## ZnPd₅ in R32, #155
r²SCAN results
ħω_p: 4.31 eV
r.m.s. Fermi speed: 2.69 ×10⁵ m/s
resistivity–mean free path product (ρλ): 9.03 ×10⁻¹⁶ Ω m²
ħω_p,min: 3.82 eV
ħω_p (max): 4.53 eV
resistivity–mean free path product along the best axis: 8.41 ×10⁻¹⁶ Ω m²

## Ag₄Y₃La in P4/mmm, #123
r²SCAN results
ħω_p: 4.61 eV
r.m.s. Fermi speed: 5.69 ×10⁵ m/s
resistivity–mean free path product (ρλ): 13.5 ×10⁻¹⁶ Ω m²
ħω_p,min: 4.01 eV
ħω_p (max): 4.88 eV
resistivity–mean free path product along the best axis: 11.9 ×10⁻¹⁶ Ω m²

## CaAu11Sn in C2/m
r²SCAN results
ħω_p: 5.02 eV
r.m.s. Fermi speed: 8.51 ×10⁵ m/s
resistivity–mean free path product (ρλ): 17.5 ×10⁻¹⁶ Ω m²
ħω_p,min: 4.54 eV
ħω_p (max): 5.35 eV
resistivity–mean free path product along the best axis: 15.6 ×10⁻¹⁶ Ω m²

## In2Bi in I4/mmm
r2SCAN+rVV10 results
ħω_p: 8.65 eV
r.m.s. Fermi speed: 12.7 ×10⁵ m/s
resistivity–mean free path product (ρλ): 8.68 ×10⁻¹⁶ Ω m²
ħω_p,min: 8.25 eV
ħω_p (max): 9.40 eV
resistivity–mean free path product along the best axis: 7.54 ×10⁻¹⁶ Ω m²